Computed values

Formula  Symmetry  System  Method  Remark  Result
hexagonal InNbS₂  P6̄m2  -  PBEsol+DMFT at 600 K with a fixed double counting  -  magnetic ions' share of the states at the poorer edge of the gap by DMFT, taken as 0 if there is no gap or a wide band sets it 0.00 %
ZnInTiF6  C2/c  -  r2SCAN+U  -  electron density of states mass 23 m_e; effective density of conduction states at 300 K 2.7e+21 per cm³; distance to the next conduction band of its spin 0.00 eV; distance to the conduction bottom of the other spin 0.60 eV; hole mass 35 m_e; hole density of states mass 16 m_e
orthorhombic K₂CuCl₃  Pnma  p-type conduction  HSE06 with spin–orbit coupling  -  Seebeck coefficient at 300 K (doping 1e+18 per cm³) 746 μV/K; Seebeck coefficient at 300 K (doping 1e+19 per cm³) 547 μV/K; Seebeck coefficient at 300 K (doping 1e+20 per cm³) 348 μV/K; Seebeck coefficient at 300 K (doping 1e+21 per cm³) 150 μV/K
MoPdNi2Ge2  P4mm  -  MACE-MPA-0 (machine-learned potential)  -  volume 13.8 Å³ per atom
monoclinic CuC₃N₄H₅S  P2₁/c  -  HSE  -  calculated least direct gap 3.79 eV
γ-In₂Se₃  -  -  r2SCAN+rVV10  -  rms displacement along one axis at 298 K (In) 0.133 Å; rms displacement along one axis at 298 K (Se) 0.126 Å
tetragonal Ag₂BeSiTe₄  I4̄  -  r2SCANh  -  calculated band gap 1.81 eV
orthorhombic Ti₂NbSi  Cmcm  -  r²SCAN  -  plasma frequency 3.05 eV; rms Fermi velocity 2.96 ×10⁵ m/s; resistivity times mean free path 16.6 ×10⁻¹⁶ Ω m²; lowest plasma frequency 2.45 eV; highest plasma frequency 3.46 eV; resistivity times mean free path along best axis 13.1 ×10⁻¹⁶ Ω m²
rhombohedral Ti₅Si  R32  -  r²SCAN  -  absorption of a small sphere in water (400 to 700 nm) 11 μm²/μm³; absorption of a small sphere in water (700 to 1350 nm) 3.6 μm²/μm³
tetragonal Ca₅Pd₄Zn  P4/mmm  -  r²SCAN  -  permittivity at 633 nm (ε1) -11; permittivity at 633 nm (ε2) 6.8
Sr2Ir2Zn3  C2/m  -  r²SCAN  -  reflectance (450 nm) 46 %; reflectance (550 nm) 54 %; reflectance (633 nm) 56 %; reflectance (650 nm) 56 %
L21 Co₂ZrSn  -  tin-119 Mössbauer spectra  r²SCAN  -  isomer shift against CaSnO3 or SnO2 (Sn) 1.21 mm/s; quadrupole splitting (Sn) 0.00 mm/s
orthorhombic Sc₂TaCo₂  Immm  -  r²SCAN  -  formation energy -0.12 eV per atom
rhombohedral Bi₃O₃(AsO₄)  R3m  -  r²SCAN  elastically unstable  elastic constant (C11) 60.8 GPa; elastic constant (C12) 31.5 GPa; elastic constant (C13) 43.9 GPa; elastic constant (C33) 193 GPa; elastic constant (C44) -31.4 GPa; elastic constant (C14) -18.5 GPa
tetragonal TiNb₂Ga₂  P4/mbm  -  r²SCAN  -  bulk modulus 163 GPa
monoclinic Hg₂SeO₂F₂  P2/c  -  r2SCAN+rVV10  -  electron density of states mass 4.3 m_e; effective density of conduction states at 300 K 2.2e+20 per cm³; distance to the next conduction band 0.00 eV; hole mass 1.9 m_e; hole density of states mass 2.4 m_e; effective density of valence states at 300 K 9.4e+19 per cm³